First-principles data

We ran DFT (r2SCAN) on tetragonal BrTeY in P4/nmm, tetragonal and found that its energy of formation is -1.8 eV/atom.
When tetragonal sodium hexafluoroplatinate (Na2PtF6) in P42/mnm, tetragonal is calculated with r2SCAN with spin–orbit coupling, the valence spin splitting is 0.00 meV, the valence spin splitting coefficient α is 0.00 eV Å, the conduction spin splitting is 0.00 meV and the conduction spin splitting coefficient α is 0.00 eV Å.
When p-type conduction in zeta-vanadium pentoxide in C2/m, monoclinic is calculated with r2SCAN with spin–orbit coupling (remark: The holes are so heavy that they may hop rather than move in bands, which the calculation assumes), the Seebeck coefficient at 300 K (doping 1e+18 per cm³) is 722 μV/K, the Seebeck coefficient at 300 K (doping 1e+19 per cm³) is 523 μV/K, the Seebeck coefficient at 300 K (doping 1e+20 per cm³) is 324 μV/K and the Seebeck coefficient at 300 K (doping 1e+21 per cm³) is 115 μV/K.
We ran DFT (r2SCAN) on Mo3N2 in P63/mcm and found that its density is 9.34 g/cm³, its cohesive energy is 5.74 eV/atom and its states at Fermi level is 0.247 per eV per atom.
When NaLi2I3Br6 in C2/m is calculated with DFT (PBEsol), the hole mass (harmonic mean over directions) is 1.130 m_e, the highest zone-centre vibration of the computed cell is 241.3 cm⁻¹ and the energy of mixing from NaIBr2 and LiIBr2 in the R-3m structure is -0.426 meV/atom.
We ran DFT (r2SCAN) on tetragonal Ni5Pt4Ru in P4/mmm, tetragonal and found that its elastic constant (C11) is 407 GPa, its elastic constant (C12) is 152 GPa, its elastic constant (C13) is 196 GPa, its elastic constant (C33) is 313 GPa, its elastic constant (C44) is 140 GPa and its elastic constant (C66) is 87.5 GPa.
We ran DFT (r2SCAN) on tetragonal B2Ru2Sr in I4/mmm, tetragonal and found that its volume is 17 Å³/atom.
We ran DFT (LDA) on Co7Pd in P-6m2 (+1% biaxial strain in the (10-10) plane) and found that its net moment is 1.4 μB/atom.
We ran DFT (r2SCAN) on tetragonal FeLa2NPt in P4/mmm, tetragonal and found that its states at the Fermi level per eV per atom of its element (La 5d) is 0.61, its states at the Fermi level per eV per atom of its element (La 4f) is 0.075, its states at the Fermi level per eV per atom of its element (Fe 3d) is 0.60, its states at the Fermi level per eV per atom of its element (Pt 5d) is 0.25 and its states at the Fermi level per eV per atom of its element (N 2p) is 0.043.
When cubic AlHfIrV in F-43m, cubic is calculated with r2SCAN shifted to the HSE06 gap, the direct absorption at 589 nm is 3.3 per μm and the efficiency of an ideal solar cell 0.5 μm thick by direct absorption is 17.3 %.
We ran DFT (r2SCAN) on hexagonal AlNiS7Sm3 in P63, hexagonal and found that its mean electron mass is 5.40 m_e.
When tetragonal GeIrPd in P4/nmm, tetragonal (-1% equibiaxial strain in (100)) is calculated with DFT (r2SCAN), the volume is 16 Å³/atom.
We ran r2SCAN+rVV10 on hexagonal MoN(11-20) with a rhombohedral Bi4Se3(0001) overlayer and found that its work of separation is 1.70 J/m², its shortest distance across is 2.39 Å and its contact potential is 0.923 eV.
We ran DFT (r2SCAN) on cubic IrPdScZr in F-43m, cubic and found that its unscreened plasma energy of free electrons is 4.79 eV, its lowest plasmon is 12.43 eV, its plasmonic quality −ε1/ε2 at 633 nm is 0.49, its sunlight absorbed by an opaque piece is 42 %, its daylight through a 10 nm film is 45 % and its mean interband ε2 from 800 to 2500 nm is 35.
We ran DFT (r2SCAN) on monoclinic Cu2HfPt8 in C2/m, monoclinic and found that its interband ε2 (3 eV) is 14 and its interband ε2 (5 eV) is 7.2.
When tetragonal In4La5Sr in P4/mmm, tetragonal is calculated with DFT (r2SCAN), the log moment slope with log volume is 0.02 and the hydrostatic bulk modulus is 34.9 GPa.
In the lab, NiBi3 (orthorhombic, Pnma) shows a band gap of 0 eV (a metal, no gap). When NiBi3 in P21/m is calculated with r2SCAN+rVV10, the calculated band gap with spin-orbit coupling is 0.00 eV.
We ran DFT (r2SCAN) on hexagonal CaGeZn in P63/mmc, hexagonal and found that its absorption of a small sphere in water (400 to 700 nm) is 14 μm²/μm³ and its absorption of a small sphere in water (700 to 1350 nm) is 5.3 μm²/μm³.
When a neutral strontium vacancy (VSr) in hexagonal AlGa3Sr2 in P-6m2, hexagonal (24-atom supercell, elemental reference states) is calculated with MACE-MPA-0 (machine-learned potential), the defect formation energy is 2.7 eV.
We ran r2SCAN shifted to the HSE06 gap on La2InAlO6 in P21/c and found that its refractive index at 589 nm (nearly perpendicular to the ab plane) is 2.04, its refractive index at 589 nm (along b) is 2.05 and its refractive index at 589 nm (at 5° from a) is 2.07.
We ran r2SCAN+U on O3-type sodium chromite and found that its mean on site force constant (Na) is 83 N/m, its mean on site force constant (Cr) is 357 N/m and its mean on site force constant (O) is 214 N/m.
We ran DFT (r2SCAN) on orthorhombic perovskite NdO3Rh (at a temperature of 300 K) and found that its cubic forces at classical thermal displacements percent of harmonic is 16, its four phonon percent of heat carrying phonons scattering is 7 and its tunnelling percent of conductivity is 5.
We ran r2SCAN with spin–orbit coupling on tetragonal CoFe4V in P4/mmm, tetragonal and found that its orbital moments (spins along c, V) is -0.023 μB, its orbital moments (spins along c, Co) is 0.061 μB, its orbital moments (spins along a, V) is -0.026 μB and its orbital moments (spins along a, Co) is 0.063 μB.
We ran r2SCAN+rVV10 on monoclinic Ba2PSbSn in P21/m, monoclinic and found that its nearest neighbours (Sn–P) is 2.53 Å, its nearest neighbours (Sn–Sb) is 2.92 Å and its nearest neighbours (Ba–P) is 3.03 Å.
When Rh2O3(II)-type indium oxide is calculated with DFT (r2SCAN), the elastic constant (C44) is 64.0 GPa, the elastic constant (C55) is 78.6 GPa and the elastic constant (C66) is 82.8 GPa.
When tetragonal Ag2Ba2F2SSe in P4mm, tetragonal is calculated with DFT (r2SCAN), the elastic constant (C11) is 101 GPa, the elastic constant (C12) is 30.2 GPa, the elastic constant (C13) is 43.2 GPa, the elastic constant (C33) is 67.6 GPa, the elastic constant (C44) is 31.1 GPa and the elastic constant (C66) is 20.4 GPa.
We ran DFT (r2SCAN) on SrNi4Sb2 in R-3m and found that its colour CIELAB (L*) is 74, its colour CIELAB (a*) is 4, its colour CIELAB (b*) is 8 and its colour CIELAB (C*) is 9.
We ran DFT (r2SCAN) on BaAuZnGa2 in I-4m2 and found that its states at the Fermi level per eV per atom of its element (Ba 5d) is 0.78, its states at the Fermi level per eV per atom of its element (Au 5d) is 0.12, its states at the Fermi level per eV per atom of its element (Zn 3d) is 0.013, its states at the Fermi level per eV per atom of its element (Ga 4s) is 0.058 and its states at the Fermi level per eV per atom of its element (Ga 4p) is 0.73.
We ran PET-OMAD-S (machine-learned potential) on Mo2TaNbC4 in Pmmm and found that its volume is 11 Å³/atom.
When Ba2LaGaS5 in Cmc21 is calculated with r2SCAN+rVV10, the bulk over shear modulus is 1.99, the longitudinal sound speed is 4.12 km/s, the transverse sound speed is 2.26 km/s, the mean sound speed is 2.52 km/s, the Debye temperature is 249 K and the minimum lattice thermal conductivity is 0.53 W/(m K).
We ran DFT (PBEsol) on tetragonal Al4Co3Pt in P4/mmm, tetragonal (under uniaxial strain of +1.5% in the [110] direction, other dimensions fixed) and found that its calculated band gap is 0.0 eV.
When a calcium vacancy (VCa) in tetragonal Ca2N2Zn in I4/mmm, tetragonal (optimal growth conditions for forming the defect) is calculated with r2SCAN with HSE06 band edges (remark: further charges may be stable), the formation energy with Fermi level in mid gap is 4.22 eV.